DFT results

At the r2SCAN level, S2Se16 [P-1] shows a total magnetic moment per formula unit of 0.00 μB.